formula & symmetry & system & method & remark & magnetic moment [μB/atom] & experiment \\
\hline
KLa2OsO6 & P21/c & - & DFT-r2SCAN & - & 0.00 & - \\
Y8Si & C2/m & - & DFT-r2SCAN & - & 0.02 & - \\
cubic Hf$_3$YC$_4$ & #221 & - & DFT-r2SCAN & - & 0.00 & - \\
TaCo2Ni & - & (100) film, about 9 Å thick, with Ru for the outermost Co & DFT-r2SCAN & - & 0.48 & - \\
monoclinic Lu$_3$LaS$_6$ & #11 & - & DFT-r2SCAN & - & 0.00 & - \\
orthorhombic CoGdB$_4$ & #55 & - & DFT-r2SCAN & - & 0.00 & - \\
tetragonal Al$_3$Pd$_{12}$Ni & #123 & - & DFT-r2SCAN & - & 0.00 & - \\
Cu$_5$Pd$_6$Ge & - & (010) surface slab, ~13 Å thick, indexed on the ordered crystal's axes, outermost Cu replaced by Ni & DFT-r2SCAN & - & 0.17 & - \\
SnScSr & - & (100) surface slab, ~7 Å thick, indexed on the ordered crystal's axes, outermost Sc replaced by Mn & DFT-r2SCAN & - & 0.98 & - \\
tetragonal Al$_3$GaLa & #107 & - & DFT-r2SCAN & - & 0.00 & - \\
Ca3IrO5 & Pnnm & - & r2SCAN+rVV10 & - & 0.00 & - \\
Ho2O2S & P-3m1 & - & DFT-r2SCAN & 4f moments left out & 0.00 & - \\
tetragonal PuCaLi$_2$F$_8$ & #82 & - & r2SCAN+U & - & 0.33 & - \\
tetragonal In$_2$ZnCu$_4$Ti & #123 & - & DFT-r2SCAN & - & 0.00 & - \\
rhombohedral Si$_2$O$_3$NH & #166 & - & r2SCAN+rVV10 & - & 0.00 & - \\
Ag2HgSiSeS3 & Pmn21 & - & DFT-r2SCAN & - & 0.00 & - \\
cubic cobalt disulphide & #205 & - & rVV10 & - & 0.33 & saturation moment per atom = 0.28 μB (bulk, printed per Co atom) \\
trigonal Pb$_2$Na & #164 & - & DFT-PBEsol & - & 0.00 & - \\
trigonal NiPb$_2$F$_6$ & #147 & - & BEEF-vdW & - & 0.22 & - \\
rhombohedral strontium manganese trioxide & #167 & (0001)-layered antiferromagnetic order & r2SCAN+SOC & - & 0.00 & - \\
Ba3GdRe2O9 & P63/mmc & - & DFT-r2SCAN & - & 0.00 & - \\
rhombohedral AlCu$_4$Ni$_2$ & #160 & - & OFR2 & - & 0.05 & - \\
LiCa3OsO6 & R-3c & - & DFT-r2SCAN & in its own antiferromagnetic order & 0.00 & - \\
Co2Pt4Ni3 & C2/m & (100) surface, 12.2 Å film & HISS & - & 1.04 & - \\